tetragonal cadmium diphosphide, interstitial calcium atom
functional: the study of a defect in DD-RSH-CAM (with r2SCAN's lattice and size correction)
DD-RSH-CAM donor ionization energy: 0.44 eV
DD-RSH-CAM depth of the defect's deepest level from the nearer band edge: 0.44 eV